Computed values

formula & method & W_sep [J/m²] & shortest interfacial contact distance [Å] & work function difference (film minus the substrate) [eV] \\
\hline
cubic BaNbO3(100)/cubic BaMoO3(100) interface, coincidence cell 3 & r2SCAN+rVV10 & 2.15 & 2.09 & -0.935 \\